DFT results

- Gd2WO6 in P212121: r2SCAN meta-GGA shear modulus μ 61.2 GPa, E-modulus 161 GPa, Poisson's ratio σ 0.31, mass density 8.15 g/cc, inverse volume compressibility 142 GPa, elastic anisotropy (universal index) 0.03
- Ba3Ti3O12B2 in P-62m: r2SCAN shifted to the HSE06 gap zero-frequency electronic refractive index 2.05, electronic dielectric constant 4.20, real refractive index (589 nm) 2.11, long-wavelength birefringence 0.129, Δn(589 nm) 0.156, constringence 24
- bixbyite In2O3 in Ia-3: DFT (PBEsol) low-frequency dielectric constant 11.3
- NaScIn2Br6 in R3: r2SCAN+rVV10 ⟨V_Bader⟩(Na) 9.1 Å3, ⟨V_Bader⟩(Sc) 10.3 Å3, ⟨V_Bader⟩(In) 32.6 Å3, ⟨V_Bader⟩(Br) 37.5 Å3
- TlCu(CO3)(OH) in P6_3/m: r2SCAN+rVV10 hydrostatic pressure coefficient of the energy gap 9.8 meV/GPa, calculated volume deformation potential of the band gap aV -0.32 eV, calculated rate of change of the minimum vertical gap with the natural logarithm of volume 1.25 eV, d ln μ/d ln V of the magnetic moment μ 0.05, inverse volume compressibility 32.3 GPa
- Al2Zn3SeS5 in R3, conduction-band electrons: r2SCAN+SOC peak relaxation-time-normalized power factor at 300 K with S at least 100 μV K⁻¹ in absolute value 2.0 ×10¹⁰ W/(m K² s), peak relaxation-time-normalized power factor at 600 K with S at least 100 μV K⁻¹ in absolute value 32 ×10¹⁰ W/(m K² s)
- Lu2Si2O7 in P4_32_12, neutral V_Si defect, at the Si-rich extreme: r2SCAN meta-GGA formation enthalpy 13.08 eV
- HgIr2S4 (mercury iridium sulfide) in Fd-3m: r2SCAN+rVV10 mass density 8.92 g/cc, energy above the lowest-energy combination of other phases 10 meV/atom, E_coh per atom 4.50 eV atom⁻¹
- Sr2Zn5Si3 (strontium zinc silicide) in P4mm, (103) slab: r2SCAN meta-GGA E_surf 0.92 J m-2
- Zn(NO3)2·2H2O in P2_1/c, positive charge carriers (holes): HSE06+SOC Seebeck coefficient α for a doping density of 1e+18/cm³ at 900 K 781 μV K⁻¹, Seebeck coefficient α for a doping density of 1e+19/cm³ at 900 K 582 μV K⁻¹, Seebeck coefficient α for a doping density of 1e+20/cm³ at 900 K 384 μV K⁻¹, Seebeck coefficient α for a doping density of 1e+21/cm³ at 900 K 189 μV K⁻¹
- intermetallic TaTc in Pm-3m, positive charge carriers (holes): HSE06+SOC maximum S²σ/τ at 300 K 0.97 ×10¹⁰ W/(m K² s), maximum S²σ/τ at 600 K 3.2 ×10¹⁰ W/(m K² s), maximum S²σ/τ at 900 K 5.9 ×10¹⁰ W/(m K² s)
- NaLuS2 (sodium lutetium sulfide) in R-3m, (0001) slab, half a layer of Na termination above S: r2SCAN meta-GGA vertical relaxation of surface sodium (negative towards the centre of the slab) -0.42 Å